DFT results

HSEsol run on Ca2RhGeSn (C2/m, no. 12), (010) slab, 8.8 Å film finished: work function = 3.4 eV
DFT (r2SCAN) run on Sc3GeN2 (P63/mmc), (10-10) surface finished: work function = 2.9 eV
DFT (r2SCAN) run on TiCo2Al3 (P4/mmm, no. 123), (110) slab, 9.9 Å film finished: work function = 4.5 eV
DFT (r2SCAN) run on PdTl (P63/mmc), (21-30) surface finished: work function = 4.0 eV
DFT (r2SCAN) run on C15 ZrFe2, (110) slab, a half layer of Fe termination above ZrFe finished: work function = 3.9 eV
DFT (r2SCAN) run on Na14LiBa14N6 (Fm-3m, no. 225), (111) slab, 3 Na termination above 3 Na and Ba finished: work function = 2.5 eV
DFT (r2SCAN) run on K3NiO2 (P42/mnm, no. 136), (100) slab, 12.0 Å film finished: work function = 2.0 eV
DFT (r2SCAN) run on ScCu2Si2 (I4/mmm, no. 139), (102) slab finished: work function = 3.9 eV